First-principles data

MACE-MPA-0 (machine-learned potential) gives K3B2Nb3O12 [P-62m] a volume of the conventional unit cell (Z = 1) of 274.9 Å³.

r²SCAN+U predicts that Li₅Ni₁₃O₁₈ [C2/m] has a volume of the conventional unit cell of 631.4 Å³ and a number of formula units Z of 2.

MACE-MPA-0 (machine-learned potential) gives HfTe [I4₁md] a unit cell volume of 186.0 Å³ and a number of formula units Z of 4.

DFT-r2SCAN predicts that LaYPt₂ [Amm2] has a cell volume V (8 atoms) of 189.5 Å³.

DFT-PBEsol gives PbMg₃S₄ [R3m] a unit cell volume (hexagonal axes) of 600.2 Å³, a number of formula units Z of 3 and a volume per atom of 25.01 Å³.

DFT-PBEsol predicts that HgZn₂S₃ [P3m1] has a unit cell volume of 254.2 Å³, a number of atoms in the cell of 12 and a volume per atom of 21.19 Å³.

CHGNet 0.3.0 (machine-learned potential) gives rock-salt HfN [Fm-3m] a unit cell volume (8 atoms) of 93.10 Å³ and a volume per atom of 11.64 Å³.

DFT-r2SCAN gives PbCu₃S₄ [P3m1] a conventional cell volume of 156.6 Å³ and a number of formula units Z of 1.

DFT-r2SCAN predicts that MgZn₃Ge₄As₈ [P1] has a unit cell volume of 369.3 Å³, a number of atoms in the cell of 16 and a volume per atom of 23.08 Å³.

r²SCAN+rVV10 gives CsPbO(CO₃) [Cm] a cell volume (Z = 4) of 506.2 Å³.

MACE-MPA-0 (machine-learned potential) predicts that Mn2FePtPd2 [P4mm] (remark: not the ground state) has a volume of the conventional unit cell of 88.89 Å³, a number of atoms in the cell of 6 and a volume per atom of 14.82 Å³.

PET-OMat-S (machine-learned potential) predicts that Sc2GeTe [P63/mmc] has a unit-cell volume of 188.0 Å³ and a number of formula units Z of 2.

DFT-PBEsol gives LuNi2Si2 [I4/mmm] a volume of the conventional unit cell of 141.1 Å³ and a number of atoms in the cell of 10.

EAM (force field) predicts that NiPtAgCuTi₄ [Pmm2] (remark: doubtful: it relaxed to a cell whose proportions differ from the given one's by over 8%) has a unit cell volume of 125.4 Å³ and a number of formula units Z of 1.

DFT-r2SCAN predicts that ordered Hg₀.₅Zn₀.₅Se [Pna2₁] has a unit cell volume of 414.0 Å³ and a number of atoms in the cell of 16.

MACE-MPA-0 (machine-learned potential) predicts that Ir₂Co₃PtAl₂ [Pmmm] has a conventional cell volume (8 atoms) of 104.9 Å³.